Simulation summary

- CdZn$_{4}$Se$_{2}$Te$_{3}$ (No. 160): rMS-RPBEl unit-cell volume (hexagonal axes) 840.1 Å³, number of formula units Z 3
- CuPt-ordered Ga$_{0.5}$Al$_{0.5}$As (No. 160): DFT-PBEsol unit-cell volume (hexagonal axes) 273.8 Å³, number of atoms in the cell 12
- MgAu$_{4}$Sn (No. 216): DFT-r2SCAN unit-cell volume 476.2 Å³, number of atoms in the cell 24
- SrPtGa$_{4}$Si$_{2}$ (No. 166): r²SCAN+rVV10 unit-cell volume (hexagonal axes, Z = 3) 484.3 Å³
- Ruddlesden-Popper Sr$_{2}$CoO$_{4}$: DFT-r2SCAN unit-cell volume (14 atoms) 178.6 Å³, volume per atom 12.76 Å³
- CoCu$_{3}$Al$_{3}$ (No. 160): DFT-HSE06 (remark: doubtful) unit-cell volume (hexagonal axes, Z = 3) 277.5 Å³
- orthorhombic TaRbCs2S2Se2 (#37): DFT-HSE06 unit-cell volume (32 atoms) 1233 Å³
- Sc5RuN6 (P-3m1): DFT-PBE unit-cell volume 133.7 Å³, number of formula units Z 1, volume per atom 11.14 Å³
- ZrSnO$_{4}$ (No. 65): SevenNet-0 (machine-learned potential) unit-cell volume (Z = 2) 155.8 Å³
- Pb6SeS2Te3 (P31m): DFT-r2SCAN unit-cell volume 470.5 Å³, number of atoms in the cell 12
- TiAl$_{2}$Si (No. 139): DFT (LDA) unit-cell volume (Z = 2) 115.4 Å³
- TlHgF$_{3}$ (No. 186): DFT-HSE06 unit-cell volume 243.9 Å³, number of formula units Z 2
- C$_{8}$H$_{8}$Br$_{4}$ (No. 14): HSE06+D3(BJ) unit-cell volume (40 atoms) 525.4 Å³
- 1T-platinum disulfide (No. 164): GFN1-xTB (tight binding) (remark: doubtful: it relaxed to a cell whose proportions differ from the given one's by over 8%) unit-cell volume (3 atoms) 48.55 Å³
- AgTe2Se (I4/mmm): SevenNet-0 (machine-learned potential) unit-cell volume (Z = 2) 215.0 Å³, volume per atom 26.87 Å³
- ordered Sn$_{0.6}$Si$_{0.3}$Ge$_{0.1}$ (No. 44): DFT-PBEsol unit-cell volume 572.3 Å³, number of atoms in the cell 20
- Ti$_{3}$Ge (No. 63): DFT-r2SCAN unit-cell volume (Z = 4) 255.6 Å³
- K$_{2}$LiAs (No. 63): PET-MAD-S 1.6 (machine-learned potential) unit-cell volume 484.5 Å³, number of atoms in the cell 16
- Cs$_{2}$TaOI$_{4}$Br (No. 107): SevenNet-l3i5 (machine-learned potential) unit-cell volume (18 atoms) 791.7 Å³
- Ba$_{2}$Ag$_{4}$GaSn$_{3}$ (No. 115): DFT-r2SCAN unit-cell volume (Z = 1) 260.7 Å³
- diniobium carbide (Nb$_{2}$C) (No. 164): HISS unit-cell volume (Z = 1) 41.38 Å³
- Zn2GaTe2Cl3 (C2): r²SCAN+rVV10 unit-cell volume (16 atoms) 449.1 Å³
- AuGeSb (No. 198): DFT-r2SCAN unit-cell volume (12 atoms) 267.0 Å³, volume per atom 22.25 Å³
- LuCrFeSi$_{2}$ (No. 129): DFT-r2SCAN unit-cell volume (Z = 2) 154.8 Å³
- Nb$_{3}$AsTeI$_{5}$ (No. 6): DFT (LDA) unit-cell volume 311.4 Å³, number of atoms in the cell 10, volume per atom 31.14 Å³
- hexagonal diamond Sn (P63/mmc): PET-OMat-S (machine-learned potential) unit-cell volume (4 atoms) 147.2 Å³, volume per atom 36.80 Å³
- C$_{16}$H$_{12}$BrFO$_{2}$S (No. 2): r²SCAN+rVV10 unit-cell volume (66 atoms) 706.2 Å³
- magnesium sulfate (MgSO$_{4}$) (No. 167): DFT-r2SCAN unit-cell volume (hexagonal axes, Z = 18) 1304 Å³, volume per atom 12.07 Å³
- BaCaMn$_{4}$P$_{4}$ (No. 6): DFT-r2SCAN (remark: doubtful) unit-cell volume (10 atoms) 197.7 Å³
- Ag5In2Sn2 (P-1): PET-OMAD-S (machine-learned potential) unit-cell volume (9 atoms) 180.7 Å³
- AuAg (Pm-3m): EAM (force field) unit-cell volume (Z = 1) 34.32 Å³
- FePtPd$_{3}$Ni$_{3}$ (No. 115): DFT-PBE unit-cell volume 107.6 Å³, number of atoms in the cell 8